{"formula": "Ca₂SnSe₂S", "sg": "Imm2, #44", "case": "biaxially strained by +1.5% in the (001) plane", "xc": "TASK", "calculated Eg [eV]": 1.92}
{"formula": "CuI₂Br₄", "sg": "P1, #1", "xc": "r2SCAN+rVV10", "hole mass 17° off [011] [m₀]": 0.17, "hole mass 9° off [111̄] [m₀]": 1.5, "hole mass 26° off [11̄1] [m₀]": 10}
{"formula": "Zn16NbSi15O48", "sg": "P1", "xc": "r²SCAN", "remark": "the magnetic order is undecided", "maximum atomic magnetic moment μ_max [μB]": 0.30, "Js [T]": 0.01, "energy advantage of parallel spin alignment over the best alternative arrangement [meV per magnetic atom]": 0.0}
{"formula": "Ba₃Sc₂UO₉", "sg": "P3̄m1, #164", "xc": "r²SCAN", "distance to the convex hull [meV atom⁻¹]": 0.0, "E_coh [eV atom⁻¹]": 6.55, "crystallographic density Dx [g/cm3]": 6.54, "ΔEf with SOC [eV atom⁻¹]": -3.552}